compound & symmetry & method & density of states at the Fermi level [per eV per atom] \\
\hline
orthorhombic Cu₂RhF₆ & Pnnm, orthorhombic & r2SCAN+U & 0.38 \\